| Formula | Symmetry | Functional | Remark | Result |
|---|---|---|---|---|
| Ba2SeSI2 | C2 | r²SCAN | - | volume of the unit cell (12 atoms) 462.6 Å³ |
| CdGeSiO5 | C2/c | HSE | - | cell volume V (Z = 4) 346.2 Å³ |
| SrCu2GeSe4 | Ama2 | r2SCAN+rVV10 | - | cell volume (Z = 4) 750.7 Å³; volume per atom 23.46 Å³ |
| Cu6InGe | P-6m2 | r²SCAN | - | unit cell volume (8 atoms) 105.2 Å³ |
| CaLaFe4Ge4 | P4/mmm | HSE | doubtful: the cell isn't fully relaxed | volume of the conventional unit cell (10 atoms) 191.2 Å³ |
| SnO2 | P63/mmc | CHGNet 0.3.0+D3(BJ) (machine-learned potential) | - | cell volume V (12 atoms) 353.8 Å³; volume per atom 29.48 Å³ |
| Ag2FeCuAs2O8 | P-4 | PET-OMat-S (machine-learned potential) | doubtful: it relaxed to a cell whose proportions differ from the given one's by over 8% | unit-cell volume 212.7 Å³; number of atoms in the cell 14 |
| Ge | - | LDA | - | conventional cell volume (8 atoms) 174.8 Å³ |
| BaFeRhAs2 | I-4m2 | r²SCAN | - | volume of the unit cell 214.4 Å³; number of atoms in the cell 10; volume per atom 21.44 Å³ |
| Ga3Al2As3Sb2 | R3m | PET-OMat-S (machine-learned potential) | - | volume of the unit cell (hexagonal axes) 787.9 Å³; number of formula units Z 3 |
| CuReO4 | Cmcm | r²SCAN | - | conventional cell volume 327.6 Å³; number of atoms in the cell 24; volume per atom 13.65 Å³ |
| Pt2Cu | I4/mmm | LDA | - | unit cell volume (Z = 2) 81.08 Å³; volume per atom 13.51 Å³ |
| Ga3AsBi2 | Cmc21 | PET-OMat-S (machine-learned potential) | - | volume of the unit cell (24 atoms) 724.6 Å³ |
| Si2CGe | Cm | GFN1-xTB (tight binding) | - | unit cell volume 259.1 Å³; number of formula units Z 4 |
| AuGeN | P21/m | r²SCAN | - | volume of the unit cell 1085 Å³; number of formula units Z 24 |
| Sr4MgIn3 | R-3m | PET-OMat-S (machine-learned potential) | - | cell volume (hexagonal axes) 825.7 Å³; number of atoms in the cell 24; volume per atom 34.40 Å³ |
| LiNbO2 | P63/mmc | MACE-MPA-0+D3(BJ) (machine-learned potential) | - | conventional cell volume 78.80 Å³; number of formula units Z 2 |
| GaAl2BN4 | Amm2 | r2SCAN+D3(BJ) | - | volume of the conventional unit cell 430.6 Å³; number of atoms in the cell 32 |
| AlNbCl8 | C2/m | r2SCAN+rVV10 | - | volume of the conventional unit cell (Z = 4) 1061 Å³ |
| Ti2Co7 | Fmmm | SevenNet-l3i5 (machine-learned potential) | - | cell volume V 431.9 Å³; number of atoms in the cell 36 |
| Ba3Zn2Ge2 | Immm | r²SCAN | - | conventional cell volume 433.9 Å³; number of atoms in the cell 14 |
| YTa7O19 | Pm | HSE | - | volume of the conventional unit cell 359.4 Å³; number of formula units Z 1 |
| CaThBr6 | C2/m | r2SCAN+D4 | - | unit cell volume 576.6 Å³; number of formula units Z 2; volume per atom 36.04 Å³ |
| EuScGe | I4/mmm | r²SCAN | - | volume of the unit cell (Z = 4) 307.7 Å³ |